{"formula": "LiBaHf2F11", "sg": "I4/m", "xc": "r2SCAN", "hole effective mass in the ab plane [m_0]": 15, "effective hole mass along the crystallographic c axis [m_0]": 5.5}
{"formula": "Na3Ba2EuBiSb2", "sg": "Amm2", "xc": "r²SCAN+rVV10", "hole effective mass along the a axis [m_0]": 5.2}
{"formula": "Rb2ThI5Cl", "sg": "I4mm", "xc": "r²SCAN+rVV10", "hole effective mass in the ab plane [m_0]": 1.3, "effective hole mass along the crystallographic c axis [m_0]": 0.79}
{"formula": "TlBiW2O8", "sg": "C2/c", "xc": "r2SCAN", "mh* along b [m_0]": 0.97, "mh at 4° to [001] [m_0]": 1.1, "mh* (4° from a*) [m_0]": 7.2}
{"formula": "SnP2O3Cl8", "sg": "P-1", "xc": "r²SCAN+rVV10", "mh* (39° from a*) [m_0]": 30, "valence-band hole effective mass at an angle of 29° to the reciprocal axis c* [m_0]": 50}
{"formula": "Sr2MgBiSb", "sg": "Cmc21", "xc": "r²SCAN+rVV10", "effective hole mass along the crystallographic c axis [m_0]": 0.27, "mh* along b [m_0]": 0.73, "hole effective mass along the a axis [m_0]": 1.1}
{"formula": "RbGe3NbO9", "sg": "P-6c2", "xc": "r2SCAN", "hole effective mass in the ab plane [m_0]": 14, "effective hole mass along the crystallographic c axis [m_0]": 1.4}
{"formula": "HfSnTe3", "sg": "Pnma", "xc": "r²SCAN+rVV10", "mh* along b [m_0]": 0.62, "hole effective mass along the a axis [m_0]": 0.84, "effective hole mass along the crystallographic c axis [m_0]": 4.0}
{"formula": "RuOClF", "sg": "Imm2", "xc": "r²SCAN+rVV10", "mh* along b [m_0]": 0.23, "hole effective mass along the a axis [m_0]": 17, "effective hole mass along the crystallographic c axis [m_0]": 41}
{"formula": "RaCoO3", "sg": "P63/mmc", "xc": "r²SCAN+U", "hole effective mass in the ab plane [m_0]": 1.9, "effective hole mass along the crystallographic c axis [m_0]": 3.5}
{"formula": "Li5VCl8", "sg": "Cmmm", "xc": "r²SCAN+U", "hole effective mass along the a axis [m_0]": 20, "effective hole mass along the crystallographic c axis [m_0]": 38}
{"formula": "BaHoFe4O7", "sg": "P1", "xc": "r²SCAN+U", "hole mass 6° off [111] [m_0]": 2.9, "hole mass 11° off [1−11] [m_0]": 3.4, "hole mass 12° off [1−1−1] [m_0]": 7.1}
{"formula": "SmMn2O5 mullite", "xc": "r²SCAN+U", "hole effective mass along the a axis [m_0]": 4.4, "effective hole mass along the crystallographic c axis [m_0]": 4.5}
{"formula": "VO(PO4)", "sg": "P42/mbc", "xc": "r2SCAN", "hole effective mass in the ab plane [m_0]": 26, "effective hole mass along the crystallographic c axis [m_0]": 2.9}
{"formula": "PbV(PO4)2", "sg": "C2/m", "xc": "r²SCAN+U", "mh* along b [m_0]": 4.0, "mh at 6° to [001] [m_0]": 8.8}
{"formula": "CsZr2(PO4)3 (CsZP)", "sg": "R-3c", "xc": "r2SCAN", "hole effective mass in the ab plane [m_0]": 8.1, "effective hole mass along the crystallographic c axis [m_0]": 7.7}
{"formula": "C8H23AgN2O5", "sg": "P-1", "xc": "r²SCAN+rVV10", "hole mass 8° off [111] [m_0]": 9.3, "hole mass 19° off [11−1] [m_0]": 18, "hole mass 19° off [1−10] [m_0]": 49}
{"formula": "NiC2N2H4S4", "sg": "P21/c", "xc": "r²SCAN+rVV10", "mh at 12° to [100] [m_0]": 33}
{"formula": "SmErNCl3", "sg": "C2/m", "xc": "r²SCAN+rVV10", "mh* along b [m_0]": 0.75}
{"formula": "Ag3B6O10I", "sg": "Pnma", "xc": "r2SCAN", "mh* along b [m_0]": 1.3, "hole effective mass along the a axis [m_0]": 10, "effective hole mass along the crystallographic c axis [m_0]": 14}
{"formula": "Ba2TbWO6", "sg": "C2/m", "xc": "r²SCAN+U", "hole effective mass along the a axis [m_0]": 2.8, "mh* along b [m_0]": 3.0}
{"formula": "alpha-mercury(I) molybdate", "sg": "C2/c", "xc": "r²SCAN+rVV10", "hole mass 10° off [10−1] [m_0]": 0.40, "hole mass 24° off [101] [m_0]": 0.88, "mh* along b [m_0]": 1.1}
{"formula": "USbSe4", "sg": "C2/m", "xc": "r²SCAN+rVV10", "valence-band hole effective mass at an angle of 11° to the reciprocal axis c* [m_0]": 0.42, "mh* along b [m_0]": 0.86, "mh at 11° to [100] [m_0]": 1.9}
{"formula": "MgMnV(PO4)2F2", "sg": "P1", "xc": "r²SCAN+U", "hole mass 5° off [11−1] [m_0]": 4.2, "hole mass 4° off [1−10] [m_0]": 18}